PBEsol+DMFT run on NiLi7 (space group Fm-3m) finished: electronic specific-heat coefficient γ = 9.816 mJ/(mol K²)
PBEsol+DMFT run on Ca₂MgCo₂ (space group Immm, #71) finished: electronic specific-heat coefficient γ = 41.890 mJ/(mol K²)
PBEsol+DMFT run on Co₂Al (space group P6₃/mmc, #194), on the lattice of Pd2Al finished: electronic specific-heat coefficient γ = 156.18 mJ/(mol K²)
PBEsol+DMFT run on layered LiMoO2 (space group R-3m), (10-10) surface, 4.0 Å film finished: electronic specific-heat coefficient γ = 3.684 mJ/(mol K²)
PBEsol+DMFT run on V₃S₂Te₄ (space group P3m1, #156) finished: electronic specific-heat coefficient γ = 51.345 mJ/(mol K²)
PBEsol+DMFT run on Pd₃AuSn₂Sb₆ (space group R3̄, #148) finished: electronic specific-heat coefficient γ = 13.08 mJ/(mol K²)
PBEsol+DMFT run on Ni₃GeTe₂ (space group P6₃/mmc, #194) finished: electronic specific-heat coefficient γ = 9.810 mJ/(mol K²)
PBEsol+DMFT run on Pt₅Ni₄(110) slab (space group I4/mmm, #139), 5.7 Å film finished: electronic specific-heat coefficient γ = 94.77 mJ/(mol K²)
PBEsol+DMFT run on ZrPdNiSn (space group F4̄3m, #216) finished: electronic specific-heat coefficient γ = 5.244 mJ/(mol K²)
PBEsol+DMFT run on TiW (space group P4/nmm, #129) finished: electronic specific-heat coefficient γ = 8.202 mJ/(mol K²)
PBEsol+DMFT run on NbMnGaC (space group P-6m2) finished: electronic specific-heat coefficient γ = 22.772 mJ/(mol K²)
PBEsol+DMFT run on Mo2IrSi3 (space group P4/mmm) finished: electronic specific-heat coefficient γ = 10.092 mJ/(mol K²)
PBEsol+DMFT run on Co₂Ni₂Ga₃Hg (space group Fmmm, #69) finished: electronic specific-heat coefficient γ = 26.840 mJ/(mol K²)
PBEsol+DMFT run on TiCoGe (space group P6₃/mmc, #194), on the lattice of MnCoGe finished: electronic specific-heat coefficient γ = 8.451 mJ/(mol K²)
PBEsol+DMFT run on ZrTi₂C (space group C2/m, #12) finished: electronic specific-heat coefficient γ = 9.800 mJ/(mol K²)
PBEsol+DMFT run on Co6CuAg (space group Pmm2) finished: electronic specific-heat coefficient γ = 289.60 mJ/(mol K²)
PBEsol+DMFT run on VWS3Se (space group P3m1) finished: electronic specific-heat coefficient γ = 13.476 mJ/(mol K²)
PBEsol+DMFT run on Ti₄SnC₂Se (space group P6̄m2, #187), at 10 GPa finished: electronic specific-heat coefficient γ = 8.256 mJ/(mol K²)
PBEsol+DMFT run on CuClI (space group P-1), P-1 order with 54% unlike pairs finished: electronic specific-heat coefficient γ = 2.577 mJ/(mol K²)
PBEsol+DMFT run on Zr₃RhAl₃Ge₂ (space group P6̄2m, #189) finished: electronic specific-heat coefficient γ = 15.210 mJ/(mol K²)
PBEsol+DMFT run on Ti₃In₂ (space group R3̄m, #166) finished: electronic specific-heat coefficient γ = 22.215 mJ/(mol K²)
PBEsol+DMFT run on Mg₂CoZn₂In (space group C2/m, #12) finished: electronic specific-heat coefficient γ = 9.492 mJ/(mol K²)
PBEsol+DMFT run on V₄SnB₂Se (space group P6̄m2, #187) finished: electronic specific-heat coefficient γ = 13.032 mJ/(mol K²)
PBEsol+DMFT run on Ti₂Au₃ (space group P4/nmm, #129) finished: electronic specific-heat coefficient γ = 10.840 mJ/(mol K²)